First-principles data

Task: estimate the DFT-r2SCAN result for GdIn3 (Pm-3m).
Answer: maximum atomic magnetic moment μ_max 7.22 Bohr magnetons and magnetisation μ0M 0.00 T